DFT results

| crystal | symmetry | system | method | remark | result |
|---|---|---|---|---|---|
| Ag2HgSnSeS3 | Cm | electron transport | r²SCAN with spin–orbit coupling | The undoped crystal's own electrons and holes change the coefficient by 10 μV/K or more up to 10¹⁸ per cm³ at 600 K and up to 10¹⁹ at 900 K, and the second set's often at heavier doping and lower temperature too. Those values hang on the gap, and on giving electrons and holes the same relaxation time. r2SCAN usually makes a gap too narrow. HSE06 gives these bands a gap of 0.83 eV | maximum S²σ/τ at 300 K 0.95 ×10¹⁰ W/(m K² s); maximum S²σ/τ at 600 K 2.8 ×10¹⁰ W/(m K² s); maximum S²σ/τ at 900 K 5.7 ×10¹⁰ W/(m K² s) |
| Pd9Cu3B5 | P-62m | - | r2SCAN meta-GGA | - | cell volume per atom 12.0 Å³ per atom |
| Y3Mg3IrPdCu | P-6 | - | r2SCAN meta-GGA | - | modulus of elasticity in shear 24.8 GPa; E 67.1 GPa; Poisson's ratio σ 0.35; density 6.14 g/cm3; bulk modulus under hydrostatic loading 76.0 GPa; universal anisotropy factor AU 0.46 |
| Hf2VAl3 | R-3m | - | r2SCAN meta-GGA | - | V NQCC (absolute value) 3.36 MHz; position of the highest-frequency peak in the vanadium NQR spectrum 0.720 MHz; EFG Vzz (Al) -2.18 ×10²¹ V/m²; asymmetry parameter of the electric field gradient at Al 0.02; Al NQCC (absolute value) 7.73 MHz; position of the highest-frequency peak in the aluminum NQR spectrum 2.32 MHz |
| CaMg2Zn2Sn2 | R-3m | - | r2SCAN meta-GGA | - | hyperbolic window width 0.00 eV; absorptive part ε2 of the interband dielectric function averaged from 800 to 2500 nm 23 |
| CsB3S5 | P1 | +1.5% [100] uniaxial strain | DD-r²SCANH | - | calculated Eg 4.48 eV |
| La3PdAg2 | Cmmm | - | r2SCAN meta-GGA | - | resistivity × MFP, worst axis 17.3 ×10⁻¹⁶ Ω m² |
| Ra4SnI4 | C2/m | - | r²SCAN+rVV10 | - | cell volume per atom 49.4 Å³ per atom |